Simulation summary

CaZnGa (P6̄m2, #187); DFT (r2SCAN); shortest Zn–Ga bond length: 2.57 Å; shortest Ca–Zn bond length: 3.17 Å
LaPtSbO6 (P312), at 300 K; DFT (r2SCAN); single-grain lattice thermal conductivity κ_l (a axis, 100 nm grain): 6.6 W/m·K; single-grain lattice thermal conductivity κ_l (b axis, 100 nm grain): 6.6 W/m·K; intragrain lattice thermal conductivity along c for a grain size of 100 nm: 4.2 W/m·K
RbCrP₂Se₄S₃ (C2, #5); r2SCAN+rVV10; energy separation to the next valence band of the same spin: 0.00 eV
MoRh (Cmmm, #65); PET-MAD-S 1.6 (machine-learned potential); V/N: 14.7 A^3/atom
NaCuNpTe3 (Cmcm); r2SCAN+rVV10; energy above the ground-state hull: 26 meV per atom; cohesive energy: 3.84 eV atom⁻¹; theoretical density: 6.77 g/cc; ΔH_f (incl. SOC): -0.882 eV atom⁻¹
HgI₂/Sb₂Te₂Se vdW heterojunction; r2SCAN+rVV10 with HSE06 band edges (remark: this method failed a lab check: barrier for holes); valence band lineup (Sb₂Te₂Se measured from HgI₂): 1.195 eV
SnPbSi2O8 (P2/m); DFT (r2SCAN); formation energy: -1.96 eV atom⁻¹
Ra₃EuNb₂O₉ (P3̄m1, #164); DFT (r2SCAN); formation energy: -3.14 eV atom⁻¹
RbAg₂F₇ (C2/c, #15); DFT (r2SCAN); calculated electronic band gap: 1.41 eV
LaInO3 (P63/mmc); DFT (r2SCAN); electron effective mass: 0.41 m0
BaPdS₂, film, in (110) orientation,, about 11 Å thick, with Sr for the outermost Ba; DFT (r2SCAN); valence band maximum below the vacuum level: 3.82 eV
C16H14CuO6 (P21/c); r2SCAN+rVV10; energy above the ground-state hull: 205 meV per atom; cohesive energy: 5.12 eV atom⁻¹; theoretical density: 1.81 g/cc
BiCdInCl₆ (P3̄1c, #163); r2SCAN+rVV10; V/N: 30.6 A^3/atom
YWB₃ (P2₁/m, #11); DFT (r2SCAN); number of electrons in occupied 4d states per Y atom: 2.1; occupied Y 4d band center relative to the Fermi level: -3.08 eV; number of electrons in occupied 5d states per W atom: 4.8; occupied W 5d band center relative to the Fermi level: -3.64 eV; number of electrons in occupied 2p states per B atom: 2.5; occupied B 2p band center relative to the Fermi level: -5.00 eV
Zr₂TiAuN (P4/mmm, #123); hybrid DFT (HSE06) (remark: doubtful: it includes the strain energy of another functional's geometry); formation energy: -1.10 eV atom⁻¹
Ba₂VF₆ (P2₁/c, #14); r2SCAN+U; vanadium site moment: 2.22 μ_B